First-principles data

Q: What does r2SCAN + SOC give for FeNi5Pd2 [I4/mmm]?
A: The spin magnetization is 0.87 T.